| compound | space group | functional | result |
|---|---|---|---|
| Bi2MnTe4 | R-3m | SCAN | conventional cell volume (hexagonal axes) 674.7 Å³; number of atoms in the cell 21 |
| LaMg8 | I4/mmm, #139 | PBEsol | conventional cell volume (Z = 2) 439.8 Å³ |